{"compound": "Li2SiSSe2", "space_group": "Cmc2_1", "method": "PBEsol", "softest optical mode frequency at q = 0 (negative if unstable) [1/cm]": 56.38, "mean high-frequency relative permittivity": 5.117, "static refractive index n(0) averaged over directions": 2.262}
{"compound": "Sc4RhCu2In", "space_group": "R-3m", "system": "at 4 GPa", "method": "r2SCAN", "(V − V0)/V0 [%]": -3.682}
{"compound": "Ca5NbN5", "space_group": "Cm", "method": "r2SCAN", "stiffness matrix element C44 [GPa]": 38.0, "stiffness matrix element C55 [GPa]": 27.2, "stiffness matrix element C66 [GPa]": 51.9, "stiffness matrix element C15 [GPa]": 6.1, "stiffness matrix element C25 [GPa]": 4.1, "stiffness matrix element C35 [GPa]": 2.4}
{"compound": "RaYCuSe3", "space_group": "Cmcm", "method": "r2SCAN + SOC", "valence-band ΔSO [eV]": 0.23, "energy separation of the spin-split valence bands [meV]": 0.00, "linear-in-k valence-band spin-splitting parameter [eV Å]": 0.00, "CB spin splitting [meV]": 0.00, "spin-splitting parameter α of the conduction band [eV Å]": 0.00}
{"compound": "FrGdMnSe3", "space_group": "Cmcm", "method": "r2SCAN+rVV10", "enthalpy of formation [eV atom⁻¹]": -1.65}
{"compound": "Hg3SiSe2F6", "space_group": "P-3m1", "method": "r2SCAN+rVV10", "E above hull [meV atom⁻¹]": 84, "atomization energy per atom [eV atom⁻¹]": 3.47, "calculated density [g/cm3]": 7.10, "formation energy with SOC [eV atom⁻¹]": -1.991}
{"compound": "tetragonal Y2Ge2O7(001) with a cubic LaPd3(100) overlayer", "method": "r2SCAN+rVV10", "shortest nearest-neighbour distance across the interface [angstrom]": 2.21}
{"compound": "Nb4GaGeC2(10-10) slab", "space_group": "P-6m2", "method": "r2SCAN", "F adsorption energy (r2SCAN) [eV]": -1.755}
{"compound": "NdOs4B4(100) slab", "space_group": "P4_2/n", "system": "terminated by a half-occupied layer of Nd, with Os beneath", "method": "r2SCAN", "E_surf [J/m^2]": 2.47}
{"compound": "Na2PtS2", "space_group": "Immm", "method": "PBEsol", "static relative permittivity": 14.3}
{"compound": "Pb0.5Ir0.5O2", "space_group": "P4_2/mnm", "system": "random substitutional alloy", "method": "r2SCAN", "mean magnitude of ms(Ir) inside atomic spheres [μB]": 0.34, "mean magnitude of ms(O) inside atomic spheres [μB]": 0.07}
{"compound": "K3NaCu2P2", "space_group": "Pm", "method": "r2SCAN", "E above hull [meV atom⁻¹]": 18, "atomization energy per atom [eV atom⁻¹]": 2.70, "calculated density [g/cm3]": 2.78}
{"compound": "Sr2LaCu9", "space_group": "R-3m", "method": "r2SCAN", "average net Bader charge per Sr atom [e]": 1.21, "average net Bader charge per La atom [e]": 1.47, "average net Bader charge per Cu atom [e]": -0.43}
{"compound": "Sn4GeSiC2", "space_group": "Pm", "system": "+3% uniaxial strain along [100]", "method": "SevenNet-l3i5 (machine-learned potential)", "mean atomic volume [A^3/atom]": 24.4}
{"compound": "SrDy2Al2O7", "space_group": "I4/mmm", "method": "HSE06", "remark": "4f levels left out", "theoretical E_gap [eV]": 5.52}
{"compound": "Y2Sc3", "space_group": "I4/mmm", "method": "r2SCAN", "energy width ΔE of the hyperbolic window [eV]": 0.00, "average interband ε₂ between 800 and 2500 nm": 33}
{"compound": "MgSe (magnesium selenide)", "space_group": "Pnma", "method": "r2SCAN", "G-modulus [GPa]": 12, "elastic modulus [GPa]": 32}
{"compound": "LaCuF6", "space_group": "R-3", "method": "r2SCAN", "abs(CQ) for Cu [MHz]": 0.322, "max. NQR freq. (Cu) [MHz]": 0.161, "Vzz at the F nucleus [×10²¹ V/m²]": 12.5, "F-site field-gradient asymmetry parameter": 0.13}
{"compound": "CaGe2VO7", "space_group": "C2", "method": "r2SCAN+U shifted to the HSE06 gap", "lowest photon energy with direct absorption coefficient α_dir ≥ 1 μm⁻¹ [eV]": 3.26, "theoretical offset of the absorption onset above the band gap [eV]": 0.10, "lowest photon energy with direct absorption coefficient α_dir ≥ 10 μm⁻¹ [eV]": 3.30, "linear absorption coefficient (direct transitions, 589 nm) [per μm]": 0.00, "limiting efficiency of a 0.5-micrometre-thick solar cell based on the direct absorption spectrum [%]": 1.5}
{"compound": "Ca4Ag2AuIn", "space_group": "R-3m", "method": "r2SCAN", "DOS at the Fermi level [per eV per atom]": 0.42}
{"compound": "Ba3MgTaNbO9", "space_group": "P3m1", "method": "r2SCAN", "B0 [GPa]": 144}
{"compound": "marcasite-type iron diselenide", "system": "V_{Fe}, in the growth that favours it most", "method": "r2SCAN with HSE06 band edges", "remark": "further charges may be stable", "formation energy (EF = Eg/2) [eV]": 0.88}
{"compound": "C18H8B2N4O4", "space_group": "P-1", "method": "r2SCAN+rVV10 shifted to the HSE06 gap", "long-wavelength index of refraction": 2.01, "ε∞": 4.04, "Δn(λ → ∞)": 0.646, "optical anisotropy Δn (589 nm)": 1.126, "lowest photon energy with direct absorption coefficient α_dir ≥ 1 μm⁻¹ [eV]": 1.44, "theoretical offset of the absorption onset above the band gap [eV]": 0.36}
{"compound": "MgHgO2", "space_group": "C2/c", "system": "V_{Hg}", "method": "r2SCAN with HSE06 band edges", "remark": "The perfect crystal gains by a distortion that a defect or a carrier set off in another calculation, so it is probably unstable at 0 K, and these numbers are for the undistorted form", "ZPL energy for electron capture by the -1 charge state [eV]": 1.70, "Franck–Condon shift for electron capture at charge -1 [eV]": 0.91, "avg. phonon energy (e⁻ capture at q = -1) [meV]": 43, "lower-bound estimate of the Huang–Rhys parameter S for electron trapping in charge state -1": 21.3, "classical electron capture barrier for charge state -1 [eV]": 0.17, "Eem (radiative e⁻ capture, initial charge -1) [eV]": 0.79}
{"compound": "Ba3Mg3AsP2H3", "space_group": "R3", "method": "MACE-MPA-0 (machine-learned potential)", "softest optical mode frequency at q = 0 (negative if unstable) [1/cm]": 63.33}
{"compound": "Ag4RuO5", "space_group": "I4/m", "method": "r2SCAN", "enthalpy of formation [eV atom⁻¹]": -0.43}
{"compound": "C30H32N6O2", "space_group": "P-1", "method": "r2SCAN+rVV10", "E above hull [meV atom⁻¹]": 207, "atomization energy per atom [eV atom⁻¹]": 4.92, "calculated density [g/cm3]": 1.37}
{"compound": "La4SnSbTe2", "space_group": "P2/m", "method": "PBEsol", "B0 [GPa]": 56}
{"compound": "HfNb2In", "space_group": "Imm2", "method": "r2SCAN", "optical dielectric constant (real part, 633 nm)": -3.5, "imaginary part of the dielectric function at 633 nm": 21}
{"compound": "Zn2GaAl8", "space_group": "C2/m", "method": "r2SCAN", "DOS at the Fermi level [per eV per atom]": 0.35}
{"compound": "Ta2Nb4AuIn", "space_group": "Pmma", "method": "r2SCAN", "calculated density [g/cm3]": 11.78, "energy relative to competing phases [meV atom⁻¹]": 86, "atomization energy per atom [eV atom⁻¹]": 5.96, "density of states at the Fermi energy [per eV per atom]": 0.72}
{"compound": "CH6BeBr3P", "space_group": "Pc", "method": "r2SCAN+rVV10", "average atomic basin volume of beryllium from Bader analysis [Å^3]": 2.2, "average atomic basin volume of carbon from Bader analysis [Å^3]": 13.0, "average atomic basin volume of phosphorus from Bader analysis [Å^3]": 8.2, "average atomic basin volume of hydrogen from Bader analysis [Å^3]": 7.5, "average atomic basin volume of bromine from Bader analysis [Å^3]": 38.7}